{"compound": "BaNdCo2O5", "space_group": "P4/mmm", "method": "r2SCAN+U", "O 2p PDOS per atom integrated over occupied states": 5.1, "O 2p-band center vs. E_F (occupied states) [eV]": -2.75}
{"compound": "Ba2BiO6Sb", "space_group": "No. 148", "system": "(0001) biaxial strain, ε = -1%", "method": "vdW-DF2", "strain energy per atom [meV atom⁻¹]": 2.248, "mean biaxial stress (tension positive) [GPa]": -1.996}
{"compound": "Al3CuP2Se2", "space_group": "No. 115", "system": "holes", "method": "HSE06 + SOC", "thermopower S with 1e+18 carriers/cm³ at 600 K [uV/K]": 716, "thermopower S with 1e+19 carriers/cm³ at 600 K [uV/K]": 518, "thermopower S with 1e+20 carriers/cm³ at 600 K [uV/K]": 324, "thermopower S with 1e+21 carriers/cm³ at 600 K [uV/K]": 147}
{"compound": "Fr2NpI6 (francium neptunium iodide)", "space_group": "No. 225", "method": "r2SCAN+U", "absolute local spin moment on Np including SOC [Bohr magnetons]": 3.02}
{"compound": "scandium tellurate", "space_group": "No. 19", "method": "r²SCAN", "E_f [eV/atom]": -2.69}
{"compound": "amorphous Si0.5Al0.35Sr0.15OxNy (N/(N+O) = 0.11)", "method": "r2SCAN+rVV10", "remark": "a learned potential made the glass", "mass per unit volume [g/cm^3]": 2.94}
{"compound": "CaCrO(PO4)", "space_group": "C2/c", "system": "at 300 K", "method": "r2SCAN+U", "phonon frequency below which 50% of the heat is carried for a grain size of 100 nm [1/cm]": 137, "phonon frequency below which 90% of the heat is carried for a grain size of 100 nm [1/cm]": 528}
{"compound": "FNaNiO4S", "space_group": "No. 15", "method": "r2SCAN+U", "incompressibility [GPa]": 75}
{"compound": "Tl2BeF4", "space_group": "Pnma", "system": "electrons", "method": "r2SCAN + SOC", "thermopower S with 1e+18 carriers/cm³ at 900 K [uV/K]": -699, "thermopower S with 1e+19 carriers/cm³ at 900 K [uV/K]": -501, "thermopower S with 1e+20 carriers/cm³ at 900 K [uV/K]": -307, "thermopower S with 1e+21 carriers/cm³ at 900 K [uV/K]": -135}
{"compound": "ThSnTe (thorium tin telluride)", "space_group": "No. 129", "system": "(001) surface plane", "method": "r2SCAN+rVV10", "E_surf [J/m^2]": 0.51}
{"compound": "Fr2NaAcBr6 (francium sodium actinium bromide)", "space_group": "No. 225", "method": "r2SCAN+rVV10", "distance between the nearest sodium and bromine atoms [Å]": 2.84, "distance between the nearest actinium and bromine atoms [Å]": 2.99, "distance between the nearest francium and bromine atoms [Å]": 4.12}
{"compound": "In4P2Te3", "space_group": "No. 44", "method": "r2SCAN+rVV10", "E_f [eV/atom]": -0.37}
{"compound": "Ni-Ti-Ga compound Ni2TiGa", "space_group": "No. 194", "method": "r²SCAN", "electronic DOS at the Fermi energy [per eV per atom]": 0.64}
{"compound": "GaLaOS2", "space_group": "No. 57", "system": "n-type carriers", "method": "HSE06 + SOC", "(S²σ/τ)_max at T = 300 K [×10¹⁰ W/(m K² s)]": 3.4, "(S²σ/τ)_max at T = 600 K [×10¹⁰ W/(m K² s)]": 10, "(S²σ/τ)_max at T = 900 K [×10¹⁰ W/(m K² s)]": 19}
{"compound": "Y-Zr-Pb compound YZrPb", "space_group": "No. 129", "method": "r²SCAN", "V_zz(Pb) [×10²¹ V/m²]": 1.11, "EFG asymmetry parameter η at the Pb site": 0.51}
{"compound": "GeMgSe3", "space_group": "No. 11", "method": "r2SCAN+rVV10", "E_f [eV/atom]": -0.69}